Crystal; Symmetry; Case; Functional; Seebeck coefficient with 10²¹ electrons per cm³ at 600 K, with scattering in proportion to the density of states [μV/K]; Seebeck coefficient with 10²¹ holes per cm³ at 600 K, with scattering in proportion to the density of states [μV/K]
K2MgH4; I4/mmm; temperature: 600, bands: hse06, doping: 21; Boltzmann transport with scattering in proportion to the density of states (r²SCAN's bands fitted to HSE06's, with spin-orbit coupling); -23; 124